DFT results

formula	space group	system	method	remark	result
stannite Ag2CdGeSe4	I-42m	Cd on Ag's site, in the growth that favours it most	r2SCAN+rVV10 with HSE06 band edges	further charges may be stable	formation energy with Fermi level in mid gap 0.04 eV
monoclinic CrCoCl6	#5	-	r2SCAN+U+rVV10	-	electron mass (at 7° from [101]) 2.7 m_e; electron mass (along b) 6.9 m_e; electron mass (at 9° from [10−1]) 23 m_e